Simulation summary

r2SCAN+rVV10 run on PbLaO2F (space group Pnma) finished: total spin moment per formula unit = 0.00 μB